* In5 Y1 Zn1 in P4/mmm, no. 123: HSE06 hybrid DFT average volume per atom 24.6 Å³ per atom
* Ga5 Rh6 Y3 in Pmmn, no. 59: r2SCAN meta-GGA average volume per atom 17.0 Å³ per atom